Calculated properties

DFT-r2SCAN run on orthorhombic La2ScGe2 in Immm, No. 71 finished: La 5d PDOS per atom integrated over occupied states = 2.2, centre of gravity of the occupied La 5d states with respect to the Fermi energy = -1.72 eV, La 4f PDOS per atom integrated over occupied states = 0.1, centre of gravity of the occupied La 4f states with respect to the Fermi energy = -1.40 eV, Sc 3d PDOS per atom integrated over occupied states = 1.7, centre of gravity of the occupied Sc 3d states with respect to the Fermi energy = -1.50 eV
DFT-r2SCAN run on tetragonal Pt6CuGa in P4/mmm, No. 123 finished: Ga 4p PDOS per atom integrated over occupied states = 2.2, centre of gravity of the occupied Ga 4p states with respect to the Fermi energy = -5.07 eV
DFT-r2SCAN run on orthorhombic Y2PdPt5 in Pbam, No. 55 finished: Y 4d PDOS per atom integrated over occupied states = 2.1, centre of gravity of the occupied Y 4d states with respect to the Fermi energy = -3.25 eV, Pd 4d PDOS per atom integrated over occupied states = 9.3, centre of gravity of the occupied Pd 4d states with respect to the Fermi energy = -2.73 eV, Pt 5d PDOS per atom integrated over occupied states = 9.0, centre of gravity of the occupied Pt 5d states with respect to the Fermi energy = -2.95 eV
DFT-r2SCAN run on Hg3SnH4 in P-1 finished: H 1s PDOS per atom integrated over occupied states = 1.0, centre of gravity of the occupied H 1s states with respect to the Fermi energy = -7.53 eV
DFT-r2SCAN run on cubic Ba2InRhO6 in Fm-3m, No. 225 finished: Ba 5p PDOS per atom integrated over occupied states = 5.9, centre of gravity of the occupied Ba 5p states with respect to the Fermi energy = -11.21 eV, In 5s PDOS per atom integrated over occupied states = 0.5, centre of gravity of the occupied In 5s states with respect to the Fermi energy = -6.73 eV, In 5p PDOS per atom integrated over occupied states = 0.7, centre of gravity of the occupied In 5p states with respect to the Fermi energy = -4.66 eV
DFT-r2SCAN run on monoclinic Ba2PdGe2 in C2/m, No. 12 finished: Ge 4p PDOS per atom integrated over occupied states = 3.4, centre of gravity of the occupied Ge 4p states with respect to the Fermi energy = -1.92 eV
DFT-r2SCAN run on orthorhombic Sc2Au3In5 in Cmc21, No. 36 finished: Sc 3d PDOS per atom integrated over occupied states = 1.8, centre of gravity of the occupied Sc 3d states with respect to the Fermi energy = -1.78 eV, Au 5d PDOS per atom integrated over occupied states = 9.5, centre of gravity of the occupied Au 5d states with respect to the Fermi energy = -5.39 eV, In 5s PDOS per atom integrated over occupied states = 1.2, centre of gravity of the occupied In 5s states with respect to the Fermi energy = -5.95 eV
r2SCAN+U+rVV10 run on orthorhombic FeI2Br in Imm2, No. 44 finished: Fe 3d PDOS per atom integrated over occupied states = 6.0, band center ε_3d − E_VBM of occupied Fe states = -5.86 eV, I 5p PDOS per atom integrated over occupied states = 5.3, band center ε_5p − E_VBM of occupied I states = -1.99 eV, Br 4p PDOS per atom integrated over occupied states = 5.5, band center ε_4p − E_VBM of occupied Br states = -1.92 eV
DFT-r2SCAN run on trigonal TlCrSeO6 in P312, No. 149 finished: Tl 6s PDOS per atom integrated over occupied states = 0.8, centre of gravity of the occupied Tl 6s states with respect to the Fermi energy = -6.64 eV, Tl 6p PDOS per atom integrated over occupied states = 0.7, centre of gravity of the occupied Tl 6p states with respect to the Fermi energy = -4.99 eV, Cr 3d PDOS per atom integrated over occupied states = 4.1, centre of gravity of the occupied Cr 3d states with respect to the Fermi energy = -2.17 eV
DFT-r2SCAN run on tetragonal Y2Pt4Al3Si in P-4m2, No. 115 finished: Si 3p PDOS per atom integrated over occupied states = 2.9, centre of gravity of the occupied Si 3p states with respect to the Fermi energy = -4.08 eV
DFT-r2SCAN run on monoclinic Sr2CeRhO6 in P21/c, No. 14 finished: O 2p PDOS per atom integrated over occupied states = 4.9, band center ε_2p − E_VBM of occupied O states = -3.07 eV
r2SCAN+rVV10 run on triclinic C12H9Cl2NO4 in P-1, No. 2 finished: C 2p PDOS per atom integrated over occupied states = 2.5, band center ε_2p − E_VBM of occupied C states = -5.72 eV, H 1s PDOS per atom integrated over occupied states = 0.6, band center ε_1s − E_VBM of occupied H states = -6.36 eV, O 2p PDOS per atom integrated over occupied states = 4.6, band center ε_2p − E_VBM of occupied O states = -4.34 eV
DFT-r2SCAN run on SrPtSi in P213 finished: Pt 5d PDOS per atom integrated over occupied states = 9.1, centre of gravity of the occupied Pt 5d states with respect to the Fermi energy = -3.89 eV, Si 3p PDOS per atom integrated over occupied states = 3.3, centre of gravity of the occupied Si 3p states with respect to the Fermi energy = -3.07 eV
DFT-r2SCAN run on tetragonal LiBa4CuO4(CO3)2 in I-42m, No. 121 finished: O 2p PDOS per atom integrated over occupied states = 5.0, band center ε_2p − E_VBM of occupied O states = -2.90 eV
DFT-r2SCAN run on cubic silver(I) hexafluorophosphate in Fm-3m, No. 225 finished: Ag 4d PDOS per atom integrated over occupied states = 10, band center ε_4d − E_VBM of occupied Ag states = -0.38 eV, P 3p PDOS per atom integrated over occupied states = 0.8, band center ε_3p − E_VBM of occupied P states = -7.69 eV, F 2p PDOS per atom integrated over occupied states = 5.6, band center ε_2p − E_VBM of occupied F states = -4.42 eV
r2SCAN+rVV10 run on monoclinic TlGeBrF2 in P21/m, No. 11 finished: Tl 6s PDOS per atom integrated over occupied states = 1.9, band center ε_6s − E_VBM of occupied Tl states = -3.14 eV, Tl 6p PDOS per atom integrated over occupied states = 0.5, band center ε_6p − E_VBM of occupied Tl states = -3.06 eV, Ge 4s PDOS per atom integrated over occupied states = 1.6, band center ε_4s − E_VBM of occupied Ge states = -4.95 eV